Formula, Symmetry, Theory, Result
As2 Sr1, P21/m, HSE06, unit cell volume (6 atoms) 154.9 Å³
C8H7Cl2NO, P21/c, r2SCAN+rVV10, unit cell volume (76 atoms) 810.9 Å³